Computed values

BiZrO3F (P-1) by r2SCAN+rVV10 -> theoretical density 6.96 g/cm³, formation energy ΔEcp relative to the most competing phases 94 meV atom⁻¹, cohesive energy (E_coh) 5.81 eV/atom
tetragonal NbCo2BaN3 (No. 115) by r²SCAN -> theoretical density 6.45 g/cm³, formation energy ΔEcp relative to the most competing phases 148 meV atom⁻¹, cohesive energy (E_coh) 5.22 eV/atom, N(EF) 0.20 per eV per atom
amorphous Si53Y24Zr23 oxynitride with 30% N by r2SCAN+rVV10 (remark: a learned potential made the glass) -> mass per unit volume 4.05 g/cm³
NaFe4Sb12 (Im-3) by r²SCAN -> theoretical density 7.23 g/cm³, formation energy ΔEcp relative to the most competing phases 37 meV atom⁻¹, cohesive energy (E_coh) 2.97 eV/atom, N(EF) 0.35 per eV per atom
rhombohedral AlCo3ZrY (No. 160) by r²SCAN -> theoretical density 7.089 g/cm³, ⟨dNN⟩ 2.542 Å, average bond length from Zr to its 16 closest atoms 2.993 Å, average bond length from Y to its 16 closest atoms 2.987 Å
Hf0.9Y0.1O1.95 glass by r2SCAN+rVV10 (remark: a learned potential made the glass) -> density (d) 9.254 g/cm³, E 157.479 GPa, average cation CN 6.581, bond length averaged over all bonds 2.136 Å, energy of formation -3.752 eV/atom
Sb0.37Se0.28S0.35 glass by r2SCAN+rVV10 -> density (d) 4.589 g/cm³, bond length averaged over all bonds 2.555 Å, energy of formation -0.169 eV/atom
aluminum hafnium silicon oxynitride glass (Hf/(Al+Hf+Si) = 0.28, Si/(Al+Hf+Si) = 0.12, N/(N+O) = 0.3) by r2SCAN+rVV10 (remark: a learned potential made the glass) -> mass per unit volume 5.28 g/cm³
hexagonal AlTiB4 (No. 191), 1/1 SL by r²SCAN -> theoretical density 3.840 g/cm³, ⟨dNN⟩ 1.947 Å, unit-cell parameter a 2.990 Å, c 6.598 Å, average bond length from Ti to its 12 closest atoms 2.406 Å, average bond length from Al to its 12 closest atoms 2.369 Å
Ge0.37Sb0.25S0.38 glass by r2SCAN+rVV10 (remark: a learned potential made the glass) -> density (d) 4.418 g/cm³, E 35.831 GPa, average coordination number Z 3.000, bond length averaged over all bonds 2.486 Å, energy of formation -0.083 eV/atom
Ni0.5Au0.22La0.18P0.1 glass by r²SCAN (remark: a learned potential made the glass) -> density (d) 9.902 g/cm³, average coordination number Z 11.0, bond length averaged over all bonds 2.806 Å, energy of formation -0.458 eV/atom
orthorhombic AgCaO2 (No. 64) by r²SCAN -> theoretical density 5.57 g/cm³, formation energy ΔEcp relative to the most competing phases -11 meV atom⁻¹, cohesive energy (E_coh) 4.39 eV/atom
orthorhombic HfScB4 (No. 51) by r²SCAN -> theoretical density 7.42 g/cm³, formation energy ΔEcp relative to the most competing phases 5 meV atom⁻¹, cohesive energy (E_coh) 6.86 eV/atom, N(EF) 0.19 per eV per atom
triclinic MoMg3N4 (No. 2) by r²SCAN -> theoretical density 4.55 g/cm³, cohesive energy (E_coh) 4.65 eV/atom
Mn3Se2S4 (P3m1) by r2SCAN+rVV10 -> theoretical density 4.34 g/cm³
NbVO5 (P4/n) by r²SCAN -> theoretical density 4.03 g/cm³, formation energy ΔEcp relative to the most competing phases 7 meV atom⁻¹, cohesive energy (E_coh) 6.33 eV/atom
monoclinic Ir3SmB (No. 8) by GGA-PBEsol -> theoretical density 16.21 g/cm³, formation energy ΔEcp relative to the most competing phases 23 meV atom⁻¹, N(EF) 0.52 per eV per atom
amorphous As19Ge11S50.4Se19.6 by a learned potential -> mass per unit volume 3.022 g/cm³, number density n 33.793 atoms/nm³, MCN 2.411
orthorhombic ZrSi2 (No. 63) by r²SCAN -> theoretical density 4.87 g/cm³, formation energy ΔEcp relative to the most competing phases -4 meV atom⁻¹, cohesive energy (E_coh) 5.67 eV/atom, N(EF) 0.21 per eV per atom; vs expt.: density = 4.88 g/cm³ (orthorhombic, theoretical density)
Ga0.91Ge0.09O1.54 glass by r2SCAN+rVV10 (remark: a learned potential made the glass) -> density (d) 5.223 g/cm³, E 119.357 GPa, average cation CN 4.641, bond length averaged over all bonds 1.891 Å, energy of formation -1.974 eV/atom
monoclinic RhMnLaO4 (No. 14) by r2SCAN+U -> theoretical density 6.90 g/cm³, formation energy ΔEcp relative to the most competing phases 137 meV atom⁻¹
monoclinic Co3Cu2O4 (No. 3) by r2SCAN+U -> theoretical density 5.66 g/cm³, formation energy ΔEcp relative to the most competing phases 104 meV atom⁻¹
orthorhombic Pt3PdS4 (No. 69) by r²SCAN -> theoretical density 9.091 g/cm³, ⟨dNN⟩ 2.322 Å, unit-cell parameter a 6.990 Å, unit cell dimension b 6.991 Å, c 12.26 Å, average bond length from Pt to its 4 closest atoms 2.321 Å
trigonal Li2Mg2Sr3As4 (No. 164) by HSE -> theoretical density 3.890 g/cm³, ⟨dNN⟩ 2.792 Å, unit-cell parameter a 4.445 Å, c 15.60 Å, average of the 3 shortest interatomic distances from the Li site 2.566 Å
triclinic GaSrSbO5 (No. 2) by r²SCAN -> theoretical density 5.59 g/cm³, formation energy ΔEcp relative to the most competing phases -10 meV atom⁻¹, cohesive energy (E_coh) 4.94 eV/atom
Fe2Ga (Pnma) by r²SCAN -> theoretical density 8.08 g/cm³
LiFe2F6 (P42nm) by r2SCAN+U -> theoretical density 3.82 g/cm³, formation energy ΔEcp relative to the most competing phases -6 meV atom⁻¹
Fe0.56Zr0.15B0.2P0.09 glass by r²SCAN (remark: a learned potential made the glass) -> density (d) 6.829 g/cm³, energy of formation -0.198 eV/atom
VRuFe2 (P4/mmm) by GGA-PBEsol -> theoretical density 9.377 g/cm³, ⟨dNN⟩ 2.528 Å, unit-cell parameter a 3.575 Å, c 3.654 Å, average of the 12 shortest interatomic distances from the Fe site 2.547 Å
Ga0.08Ge0.13Te0.411Se0.379 glass by a learned potential -> mass per unit volume 4.881 g/cm³, number density n 30.184 atoms/nm³, MCN 2.516
orthorhombic GaAgSSe (No. 24) by r²SCAN -> theoretical density 5.191 g/cm³, ⟨dNN⟩ 2.389 Å, unit-cell parameter a 5.765 Å, unit cell dimension b 5.986 Å, c 10.70 Å, average of the 4 shortest interatomic distances from the Ga site 2.354 Å
monoclinic MoUO6 (No. 14) by r²SCAN -> theoretical density 5.37 g/cm³, formation energy ΔEcp relative to the most competing phases -27 meV atom⁻¹, cohesive energy (E_coh) 6.20 eV/atom